Simulation summary

Q: What does HSE06 give for Ba1 Mo2 O8 Sr1 in No. 6?
A: The conventional cell volume is 201.0 Å³ and the number of formula units Z is 1.

Q: What does rVV10 give for TlTeH in P-1?
A: The conventional cell volume is 178.3 Å³ and the number of formula units Z is 2.

Q: What does r2SCAN+rVV10 give for Bi1 Ca1 Co1 La2 in No. 123?
A: The conventional cell volume is 143.2 Å³ and the number of atoms in the cell is 5.

Q: What does PET-OMat-S (machine-learned potential) give for HgPSe2 in R-3m?
A: The conventional cell volume (hexagonal axes) is 265.9 Å³ and the number of formula units Z is 3.

Task: estimate the r2SCAN+rVV10 result for ordered Hg0.75Zn0.25Se in No. 121.
Answer: conventional cell volume (16 atoms) 435.0 Å³

Task: estimate the r2SCAN result for RbN3 in C2/m.
Answer: conventional cell volume (8 atoms) 151.3 Å³

Task: estimate the r2SCAN+rVV10 result for KNiBr3 in Pnma.
Answer: conventional cell volume (Z = 4) 509.8 Å³ and volume per atom 25.49 Å³

Task: estimate the PET-OMAD-S (machine-learned potential) result for ordered Ti3Al0.5In0.5N in No. 225.
Answer: conventional cell volume (40 atoms) 558.9 Å³

Q: What does r2SCAN give for Bi1 Cd1 Cl1 O2 in No. 11?
A: The conventional cell volume (Z = 2) is 196.0 Å³ and the volume per atom is 19.60 Å³.

Task: estimate the HSE06 result for B6NP4As in P3m1.
Answer: conventional cell volume (Z = 1) 131.5 Å³

Task: estimate the r2SCAN result for O14 Sc3 Ta2 Y3 in No. 5.
Answer: conventional cell volume (44 atoms) 551.0 Å³

Q: What does r2SCAN give for La1 O6 Sb1 Ti1 in No. 149?
A: The conventional cell volume (Z = 1) is 122.7 Å³ and the volume per atom is 13.63 Å³.

Q: What does r2SCAN give for Cs3 In2 La1 S6 in No. 8?
A: The conventional cell volume is 694.3 Å³ and the number of formula units Z is 2.

Task: estimate the r2SCAN result for La7 N14 Sr1 Zr6 in No. 148.
Answer: conventional cell volume (hexagonal axes, 84 atoms) 1269 Å³

Q: What does r2SCAN+D3(BJ)+SOC give for WTiRu6 in P-6m2?
A: The conventional cell volume (Z = 1) is 111.0 Å³ and the volume per atom is 13.88 Å³.

Q: What does GFN1-xTB (tight binding) give for Al1 As2 B5 P4 in No. 8?
A: The conventional cell volume is 329.7 Å³ and the number of atoms in the cell is 24.